crystal; space group; functional; result
monoclinic Gd3CI3; P2_1/m; r²SCAN+rVV10; "calculated logarithmic volume derivative of the minimum direct bandgap 0.76 eV; volume scaling exponent of the magnetic moment 0.03; K 35.1 GPa"
tetragonal Ba2ScO3Cl; P4/nmm; r2SCAN meta-GGA; "calculated logarithmic volume derivative of the minimum direct bandgap 0.62 eV; K 69.1 GPa"
monoclinic Ga2V2O7; C2/c; r²SCAN+U; "calculated logarithmic volume derivative of the minimum direct bandgap 1.10 eV; volume scaling exponent of the magnetic moment -0.07; K 124 GPa"
orthorhombic Pb2Mn2O5; Pnma; r²SCAN+U; "calculated logarithmic volume derivative of the minimum direct bandgap -0.95 eV; volume scaling exponent of the magnetic moment 0.13; K 87.0 GPa"